Calculated properties

[r²SCAN+rVV10] Bi1 Br1 Mg2 (Cmcm, orthorhombic): average electron effective mass = 0.15 m₀
[DFT (PBEsol)] Ca1 Cl6 Ni1 (R-3, rhombohedral): average electron effective mass = 2.59 m₀